Computed values

compound, symmetry, theory, result
Ag1 O8 S2 Sc1, C2/m, r2SCAN+rVV10, cell volume V 314.9 Å³; number of atoms in the cell 24
Ge1 Mn8, Cmcm, r2SCAN, cell volume V (Z = 4) 529.2 Å³
rutile germanium oxide, P42/mnm, r2SCAN, cell volume V 56.03 Å³; number of atoms in the cell 6
Mn1 Nb1 Zn6, P4/mmm, PBEsol, cell volume V (8 atoms) 110.1 Å³